InZn2AgSe4 (I-42m) was studied in perturbation theory (r²SCAN), where its electronic permittivity, as AMSET was given it equals 7.3. Within perturbation theory (r²SCAN), Hf2Ba3O7 (I4/mmm) is found to have an electronic permittivity, as AMSET was given it of 4.2.